DFT results

With r2SCAN+U, we obtain for manganese(II) metavanadate (MnV2O6) (I4/mmm, No. 139) a cell volume of 1025 Å³ and a number of formula units Z of 4. With HSE06, we obtain for RhRu7 (Fm-3m, No. 225) a cell volume (32 atoms) of 424.8 Å³.